{"compound": "Cs7Cu2Cl11", "space_group": "P-1", "method": "r2SCAN+rVV10", "conventional cell volume (Z = 1) [Å³]": 615.0}
{"compound": "TmMn2Ge2", "space_group": "I4/mmm", "method": "PET-OMat-S (machine-learned potential)", "volume of the conventional unit cell (Z = 2) [Å³]": 164.8}
{"compound": "Ag2CdSnS4", "space_group": "I-42m", "method": "PET-OMat-S+D3(BJ) (machine-learned potential)", "unit cell volume [Å³]": 386.3, "number of atoms in the cell": 16, "volume per atom [Å³]": 24.14}
{"compound": "Ni2CuIn", "space_group": "I4/mmm", "method": "SCAN", "unit-cell volume (Z = 2) [Å³]": 101.7}
{"compound": "Ac2RuTl", "space_group": "P4/mmm", "method": "r2SCAN+rVV10", "unit-cell volume (Z = 1) [Å³]": 117.6, "volume per atom [Å³]": 29.40}
{"compound": "Cs2ZnGe3Se8", "space_group": "P2_12_12_1", "method": "HSE06", "cell volume [Å³]": 1873, "number of formula units Z": 4}
{"compound": "CsScP2O7", "space_group": "P312", "method": "r2SCAN", "unit cell volume (Z = 1) [Å³]": 162.5}
{"compound": "Ba2GeP2", "space_group": "P2_1/c", "method": "r2SCAN", "unit cell volume (20 atoms) [Å³]": 599.2, "volume per atom [Å³]": 29.96}
{"compound": "hcp Cd", "space_group": "P6_3/mmc", "method": "r2SCAN+rVV10", "unit-cell volume [Å³]": 42.96, "number of atoms in the cell": 2}
{"compound": "FeCo4", "space_group": "R-3m", "method": "r2SCAN", "cell volume V (hexagonal axes, 15 atoms) [Å³]": 167.2, "volume per atom [Å³]": 11.15}
{"compound": "BaSrZnMoO6", "space_group": "F-43m", "method": "LDA", "cell volume V [Å³]": 497.8, "number of atoms in the cell": 40, "volume per atom [Å³]": 12.45}
{"compound": "MgZrNi2", "space_group": "Fm-3m", "method": "EAM (force field)", "conventional cell volume [Å³]": 256.1, "number of atoms in the cell": 16}